First-principles data

When LuGa32Al15O72 (#143) is calculated with r2SCAN, the conventional cell volume is 1123 Å³ and the number of formula units Z is 1.
We ran r²SCAN+rVV10 on CuGa5O8 (#216) and found that its conventional cell volume (Z = 4) is 572.9 Å³.